We ran PET-OMat-S (machine-learned potential) on Zr4NiPt3Ge4 [Pm] and found that its unit cell volume is 204.3 Å³ and its number of atoms in the cell is 12.

We ran r²SCAN on LaTeF [P63/mmc] and found that its unit cell volume (Z = 2) is 146.0 Å³.

When YLuSi2O7 [C2] is calculated with SevenNet-l3i5 (machine-learned potential), the unit cell volume (22 atoms) is 286.9 Å³.

When Sr2ZrTiO6 [I4/m] is calculated with PBEsol, the unit cell volume is 255.2 Å³ and the number of formula units Z is 2.

We ran r²SCAN on NiSbP [Cc] and found that its unit cell volume (Z = 4) is 226.9 Å³.

We ran vdW-DF3-opt2 on TaRu2 [P-6m2] and found that its unit cell volume (6 atoms) is 89.84 Å³.

When PbF2 [P63/mmc] is calculated with PBE, the unit cell volume is 94.80 Å³, the number of atoms in the cell is 6 and the volume per atom is 15.80 Å³.

When Zr6Zn4InSn [I4/mmm] is calculated with PBEsol, the unit cell volume (24 atoms) is 454.4 Å³.

When LiZnN [F-43m] is calculated with LAK, the unit cell volume (Z = 4) is 119.4 Å³ and the volume per atom is 9.950 Å³.

We ran r²SCAN on TaNbCN [P3m1] and found that its unit cell volume (4 atoms) is 44.65 Å³.

When CsCdAs3O6 [R3] is calculated with r²SCAN, the unit cell volume (hexagonal axes) is 663.5 Å³ and the number of atoms in the cell is 33.

We ran r²SCAN on Zr4Ti2NbBi [Amm2] and found that its unit cell volume (Z = 2) is 339.5 Å³.

We ran r²SCAN on Cd2SiTe4 [I-42m] and found that its unit cell volume (14 atoms) is 485.6 Å³.

When YScGa2N4 [Cm] is calculated with LDA, the unit cell volume (16 atoms) is 178.6 Å³.

We ran PBEsol on Sc2Ti2O7 [Fd-3m] and found that its unit cell volume (88 atoms) is 929.9 Å³.

When NaP [P212121] is calculated with r2SCAN+rVV10, the unit cell volume (16 atoms) is 331.7 Å³ and the volume per atom is 20.73 Å³.